Calculated properties

Mg3Ni2 [P4/mbm]
functional: DFT (r2SCAN)
cell volume V: 160.3 Å³
number of atoms in the cell: 10

barium titanate [Amm2]
functional: DFT (r2SCAN)
unit cell volume: 129.8 Å³
number of formula units Z: 2

gadolinium oxyhydroxide [P63mc]
functional: r2SCAN+rVV10
cell volume: 88.08 Å³
number of atoms in the cell: 8

NaZnAs [P4/nmm]
functional: PET-OMAD-S (machine-learned potential)
unit cell volume (6 atoms): 120.0 Å³

cobalt phosphosulfide [Pmn21]
functional: r2SCAN+rVV10
cell volume: 80.07 Å³
number of atoms in the cell: 6

PdSi2 [I4/mmm]
functional: OFR2
unit cell volume (Z = 2): 89.21 Å³

InGaN2 [Cmmm]
functional: DFT (r2SCAN)
volume of the unit cell: 184.5 Å³
number of formula units Z: 4
volume per atom: 11.53 Å³

Hf4SnS10 [C2/m]
functional: rev-vdW-DF2
unit-cell volume (Z = 2): 669.3 Å³
volume per atom: 22.31 Å³

SrCa5Zn6 [Cmmm]
functional: PET-OMat-S (machine-learned potential)
unit cell volume: 621.3 Å³
number of formula units Z: 2

ReAl [Pm-3m]
functional: DFT (r2SCAN)
conventional cell volume: 28.10 Å³
number of formula units Z: 1

Zr2HfS6 [P-3m1]
functional: DFT-PBE
unit cell volume (9 atoms): 182.9 Å³

TiV2O6 [Cm]
functional: r2SCAN+U
unit cell volume (Z = 2): 196.7 Å³

C8H10BrNO [P-1]
functional: SevenNet-0+D3(BJ) (machine-learned potential)
volume of the unit cell: 395.2 Å³
number of formula units Z: 2

rock salt thorium mononitride
functional: DFT-PBEsol
conventional cell volume (8 atoms): 134.6 Å³

copper chromium disulfide [R3m]
functional: SevenNet-l3i5 (machine-learned potential)
cell volume V (hexagonal axes, Z = 3): 197.4 Å³

Ge4S5Se3 [Pm]
functional: rVV10
volume of the conventional unit cell (12 atoms): 260.0 Å³